Calculated properties

PtPdSe₄ (space group C2/m, monoclinic)
functional: HSE06+D3(BJ)
cell volume V (Z = 2): 225.5 Å³

Nb5Ga4 (space group P63/mcm)
functional: r2SCAN meta-GGA
cell volume V (Z = 2): 298.3 Å³

FeSi-type PdGa
functional: DFT (PBE)
cell volume V: 122.2 Å³
number of atoms in the cell: 8
volume per atom: 15.27 Å³

TiPt9Zn2 (space group P4/mmm)
functional: r2SCAN meta-GGA
cell volume V: 178.1 Å³
number of atoms in the cell: 12

WMnFeAl (space group F4̄3m, cubic)
functional: OFR2
cell volume V: 195.3 Å³
number of formula units Z: 4

In2SbP (space group P-4m2)
functional: DFT (PBEsol)
cell volume V (4 atoms): 118.5 Å³

BaPbHfZrO₆ (space group Cm, monoclinic)
functional: HSE06 hybrid DFT
cell volume V (20 atoms): 290.1 Å³

NaLi₃Cl₄ (space group Pm3̄m, cubic)
functional: PET-OMat-S (machine-learned potential)
cell volume V: 150.4 Å³
number of formula units Z: 1

hexagonal Pd₂Ge (space group P6̄2m, hexagonal)
functional: DFT-LDA
cell volume V: 129.7 Å³
number of formula units Z: 3

TaNbAsSb (space group Pc, monoclinic)
functional: HSE06 hybrid DFT
cell volume V: 152.6 Å³
number of formula units Z: 2

zirconium monosulfide (ZrS) (space group P4/nmm, tetragonal)
functional: DFT-LDA
cell volume V (Z = 2): 68.08 Å³

LaThPN₄ (space group P2₁/m, monoclinic)
functional: r2SCAN+rVV10
cell volume V (14 atoms): 201.5 Å³
volume per atom: 14.39 Å³

Ag3MnF6 (space group R-3)
functional: PBE+U
cell volume V (hexagonal axes, 60 atoms): 952.2 Å³

Cs₃As₇ (space group R3, rhombohedral)
functional: r2SCAN+rVV10
cell volume V (hexagonal axes, 30 atoms): 1171 Å³
volume per atom: 39.03 Å³

Zr₃V₃C₂N₄ (space group P3m1, trigonal)
functional: HSE06 hybrid DFT
cell volume V (Z = 1): 124.1 Å³

CaZnF₄ (space group I4₁/a, tetragonal)
functional: DFT (PBE)
cell volume V (Z = 4): 320.6 Å³

BaBeSi₂Te₆ (space group P1, triclinic)
functional: r2SCAN meta-GGA
cell volume V: 324.6 Å³
number of formula units Z: 1
volume per atom: 32.46 Å³

full-Heusler ZrCo2Ga (space group Fm-3m)
functional: OFR2
cell volume V (16 atoms): 214.2 Å³

YBi₃Mo₄N₁₂ (space group C2, monoclinic)
functional: r2SCAN meta-GGA
cell volume V (40 atoms): 632.4 Å³

HfZr₂SnO₈ (space group P1̄, triclinic)
functional: DFT (PBE)
cell volume V: 155.6 Å³
number of formula units Z: 1

MgZn8P2Se6 (space group Imm2)
functional: r2SCAN+rVV10
cell volume V (Z = 2): 729.6 Å³
volume per atom: 21.46 Å³

Rb₂KNi₂O₄ (space group Cmcm, orthorhombic)
functional: PBE+U
cell volume V (36 atoms): 655.6 Å³

CsRbLiAlH₆ (space group P3m1, trigonal)
functional: r2SCAN+SOC
cell volume V (Z = 1): 155.0 Å³
volume per atom: 15.50 Å³

YCo2P2 (space group I4/mmm)
functional: SevenNet-l3i5 (machine-learned potential)
cell volume V: 139.5 Å³
number of formula units Z: 2

Ti₂Ag₅ (space group I4/mmm, tetragonal)
functional: DFT (PBEsol)
cell volume V: 232.8 Å³
number of formula units Z: 2
volume per atom: 16.63 Å³

KAu₂P (space group I4̄2d, tetragonal)
functional: TPSS
remark: doubtful
cell volume V (Z = 4): 504.8 Å³
volume per atom: 31.55 Å³

stannite-type CZGeS
functional: r2SCAN meta-GGA
cell volume V: 296.1 Å³
number of atoms in the cell: 16

wadsleyite-type zinc orthosilicate
functional: HSE06 hybrid DFT
cell volume V (56 atoms): 559.1 Å³

α-Zr (space group P63/mmc)
functional: HSEsol
cell volume V (2 atoms): 45.76 Å³

antifluorite dimagnesium stannide (space group Fm3̄m, cubic)
functional: DFT (PBEsol)
cell volume V (Z = 4): 308.0 Å³

MnZn₃ (space group P6̄m2, hexagonal)
functional: DFT-LDA
remark: not the ground state; doubtful
cell volume V (Z = 1): 48.29 Å³
volume per atom: 12.07 Å³

NiTa₂₄S₄₉ (space group Cm, monoclinic)
functional: r2SCAN meta-GGA
cell volume V (Z = 2): 3092 Å³